Calculated properties

At the r2SCAN level, Ba3Gd2P4S16 [Pbcn] (remark: in its own antiferromagnetic order) shows a total magnetic moment of 0.00 μB per formula unit.
At the RPBE level, CoS2 [Pa-3] shows a net magnetic moment of 1.00 μB/formula unit.
At the r2SCAN level, Mg₅CrRh₆ [No. 71] shows a magnetic moment of 0.00 μB/formula unit.
At the r2SCANh level, AsP [No. 156] shows a net magnetic moment of 0.00 μB per formula unit.
At the PBEsol level, Ba₆Ni₅O₁₅ [No. 155] shows a net magnetic moment of 2.10 μB per formula unit.
At the r2SCAN level, Ba₂Cd₆Ge₃ [No. 189] shows a net magnetic moment of 0.00 μB per formula unit.
According to r2SCAN, ScFeNiGe₂ [No. 119] has a net magnetic moment per f.u. of 0.00 μ_B.
According to rev-vdW-DF2, antimony sulphoiodide [No. 166] has a net moment of 0.00 μB/formula unit.
According to HSE06, L12 FePd₃ has a magnetic moment per formula unit of 4.56 μB.
At the r2SCAN+rVV10 level, NH₄FeCl₄ [No. 88] shows a total magnetic moment per formula unit of 0.00 μB.
According to HSE06, ThRh3 [Pm-3m] has a total magnetic moment of 0.00 μB per formula unit.
According to AM05, Ga3FeN4 [P-43m] (remark: not the ground state) has a net magnetic moment per f.u. of 4.94 μ_B.
At the r2SCAN+rVV10 level, lithium cyanate [No. 8] shows a net magnetic moment of 0.00 μB/formula unit.
At the r2SCAN+rVV10 level, BiHf₅Si₅BO₂₄ [No. 44] shows a total spin moment of 0.00 μB per formula unit.
According to r2SCAN, PtAlSi [No. 216] has a magnetic moment of 0.00 μB per formula unit.
According to r2SCAN+rVV10, CoCu₂GeAs₃ [No. 12] has a magnetic moment of 0.00 μB per formula unit.
At the r2SCAN+rVV10 level, Th₃IrO₄H₅ [No. 123] (remark: the magnetic order is undecided) shows a magnetic moment of 0.00 μB per formula unit.
According to r2SCAN, NaCaMnF₆ [No. 15] (remark: another spin order may be lower) has a magnetic moment of 4.00 μB per formula unit.
At the r2SCAN+rVV10 level, CoPd₃Bi₈ [No. 10] shows a total magnetic moment per formula unit of 0.00 μB.
According to PBE, Hf₃VN₄ [No. 221] (remark: not the ground state) has a total spin moment of 2.05 μB per formula unit.
At the r2SCAN level, Sr₂NbMoO₆ [No. 14] shows a magnetic moment per formula unit of 0.04 μB.
At the r2SCAN+U level, LiMnTiO₄ [No. 152] shows a magnetic moment of 0.00 μB per formula unit.
According to LDA, Ni₂SnO₄ [No. 227] (remark: not the ground state) has a total spin moment of 4.00 μB/formula unit.
At the PBEsol+SOC level, Ti₄VSn₃ [No. 139] shows a magnetic moment of 0.27 μB/formula unit.
According to r2SCAN, full-Heusler Cu₂MnIn has a total magnetic moment per formula unit of 4.02 μB.
According to r2SCAN, orthorhombic lead pyroantimonate [No. 46] has a net magnetic moment of 0.00 μB per formula unit.
According to PBE, CsCu₃Au₆ [No. 162] has a net moment of 0.00 μB/formula unit.
According to PBEsol+SOC, ScInGaTiO₆ [No. 146] (remark: another spin order may be lower) has a total magnetic moment of 0.90 μB per formula unit.
According to r2SCAN+rVV10, Cs₂Co₂O₅ [No. 64] has a net magnetic moment per f.u. of 0.00 μ_B.
According to r2SCAN, LaRhSi [No. 129] has a magnetic moment per formula unit of 0.00 μB.
According to r2SCAN, MnRuAs [No. 189] has a total spin moment of 4.06 μB/formula unit.
At the r2SCAN+D4 level, hafnium triselenide [No. 11] shows a total magnetic moment of 0.00 μB/formula unit.